{"formula": "LaPd2Ga2", "sg": "P4/nmm", "xc": "r2SCAN", "interband ε2 (0.5 eV)": 95, "interband ε2 (0.75 eV)": 56, "interband ε2 (1 eV)": 40, "interband ε2 (1.25 eV)": 25, "interband ε2 (1.5 eV)": 17, "interband ε2 (2 eV)": 13}
{"formula": "Ba3SiO5 (tribarium silicate)", "sg": "I4/mcm", "xc": "r2SCAN+rVV10", "shear modulus [GPa]": 43, "Young's modulus [GPa]": 111}
{"formula": "La2SH4", "sg": "R-3m", "xc": "PET-OMat-S+D3(BJ) (machine-learned potential)", "formation energy [eV/atom]": -1.1}
{"formula": "FeCo4Al3", "sg": "P4/mmm", "xc": "r2SCAN", "remark": "the magnetic order is undecided", "largest atomic moment [μB]": 3.03, "magnetisation [T]": 0.70, "size of the spin polarisation at Fermi level [%]": 45, "lead of parallel spins over the best other order [meV per magnetic atom]": 0.0}
{"formula": "BaLaNpO6", "sg": "P-31c", "xc": "HSE06", "calculated band gap [eV]": 3.2}
{"formula": "Ti6RuAl", "sg": "C2/m", "xc": "r2SCAN", "calculated band gap [eV]": 0.0}
{"formula": "LaAuAs", "sg": "P63/mmc", "xc": "r2SCAN", "wavelength (dip in reflectance) [nm]": 560, "reflectance (dip in reflectance) [%]": 39}
{"formula": "NaCu(SO4)F", "sg": "C2/c", "xc": "r2SCAN", "formation energy [eV/atom]": -1.7}